Crystal; Symmetry; Functional; Unit cell volume (hexagonal axes, 30 atoms) [Å³]
Hg1 Pb4 S1 Se4; #160; HSE06; 1089